DFT results

When C$_{15}$H$_{12}$N$_{4}$O [P-1] is calculated with r2SCAN+rVV10, the N 2p electron count per atom (filled states) is 3.3 and the occupied N 2p band center relative to the valence band maximum is -3.79 eV.

When BaMg$_{2}$Ag$_{4}$Zn [R-3m] is calculated with r²SCAN, the Ba 5p electron count per atom (filled states) is 6.0, the occupied Ba 5p band center relative to the Fermi level is -14.05 eV, the Ag 4d electron count per atom (filled states) is 9.9, the occupied Ag 4d band center relative to the Fermi level is -5.20 eV, the Zn 3d electron count per atom (filled states) is 10 and the occupied Zn 3d band center relative to the Fermi level is -7.69 eV.

When Fr$_{2}$LiLuI$_{6}$ [Fm-3m] is calculated with r2SCAN+rVV10, the Lu 5d electron count per atom (filled states) is 1.9, the Lu 4f electron count per atom (filled states) is 14, the occupied Lu 4f band center relative to the valence band maximum is -4.41 eV, the I 5p electron count per atom (filled states) is 5.5 and the occupied I 5p band center relative to the valence band maximum is -1.35 eV.

We ran r²SCAN on Rb2Sn4O7 [P-1] and found that its Rb 4p electron count per atom (filled states) is 6.0, its occupied Rb 4p band center relative to the valence band maximum is -10.68 eV, its Sn 5s electron count per atom (filled states) is 1.1, its occupied Sn 5s band center relative to the valence band maximum is -5.49 eV, its Sn 5p electron count per atom (filled states) is 1.1 and its occupied Sn 5p band center relative to the valence band maximum is -3.77 eV.

We ran r2SCAN+U on Mn$_{3}$(P$_{2}$O$_{7}$)$_{2}$ [P1] and found that its Mn 3d electron count per atom (filled states) is 5.0, its occupied Mn 3d band center relative to the valence band maximum is -3.64 eV, its P 3p electron count per atom (filled states) is 1.1, its occupied P 3p band center relative to the valence band maximum is -6.57 eV, its O 2p electron count per atom (filled states) is 5.0 and its occupied O 2p band center relative to the valence band maximum is -4.25 eV.

We ran r2SCAN+rVV10 on C$_{16}$H$_{24}$AgKN$_{4}$O$_{12}$ [I4/m] and found that its O 2p electron count per atom (filled states) is 4.8, its occupied O 2p band center relative to the valence band maximum is -2.89 eV, its N 2p electron count per atom (filled states) is 3.9, its occupied N 2p band center relative to the valence band maximum is -4.74 eV, its H 1s electron count per atom (filled states) is 0.6 and its occupied H 1s band center relative to the valence band maximum is -5.10 eV.

When CsGaS$_{3}$ [P2$_{1}$/c] is calculated with r2SCAN+rVV10, the Cs 5p electron count per atom (filled states) is 6.0, the occupied Cs 5p band center relative to the valence band maximum is -7.83 eV, the Ga 4s electron count per atom (filled states) is 1.0, the occupied Ga 4s band center relative to the valence band maximum is -7.39 eV, the Ga 4p electron count per atom (filled states) is 1.7 and the S 3p electron count per atom (filled states) is 4.6.

We ran r²SCAN on Pr$_{2}$SiO$_{4}$(CN$_{2}$) [P-1] and found that its O 2p electron count per atom (filled states) is 5.0, its occupied O 2p band center relative to the valence band maximum is -3.06 eV, its N 2p electron count per atom (filled states) is 3.9 and its occupied N 2p band center relative to the valence band maximum is -2.83 eV.

When K3CaHP2O8 [C2/m] is calculated with r²SCAN, the O 2p electron count per atom (filled states) is 5.1 and the occupied O 2p band center relative to the valence band maximum is -2.31 eV.

We ran r2SCAN+U on Ba$_{3}$Mn$_{2}$V$_{4}$O$_{14}$F$_{2}$ [C2/m] and found that its O 2p electron count per atom (filled states) is 4.9, its occupied O 2p band center relative to the valence band maximum is -2.80 eV, its F 2p electron count per atom (filled states) is 5.8 and its occupied F 2p band center relative to the valence band maximum is -3.75 eV.

When Cs4BaP6O18 [P31c] is calculated with r²SCAN, the O 2p electron count per atom (filled states) is 5.0 and the occupied O 2p band center relative to the valence band maximum is -2.40 eV.

We ran r²SCAN on ScRu$_{6}$As$_{4}$ [P-6m2] and found that its Sc 3d electron count per atom (filled states) is 1.8, its occupied Sc 3d band center relative to the Fermi level is -2.35 eV, its Ru 4d electron count per atom (filled states) is 7.3, its occupied Ru 4d band center relative to the Fermi level is -2.50 eV, its As 4s electron count per atom (filled states) is 1.5 and its occupied As 4s band center relative to the Fermi level is -12.39 eV.